Crystal, Space group, Theory, Magnetic moment [μB per formula unit]
trigonal Al2WO6, P-31m, hybrid DFT (HSE06), 0.00
MnCo4Pt3, R-3m, DFT (r2SCAN), 12.45
orthorhombic TiPdGe, Pnma, DFT (r2SCAN), 0.00
tetragonal Sc3Rh2Au2, I4/mmm, DFT (r2SCAN), 0.00